Within PBEsol+DMFT, triclinic HfZr2CrC4 [#2] (ordered, space group P-1) is found to have an electronic heat capacity coefficient of 43.176 mJ/(mol K²).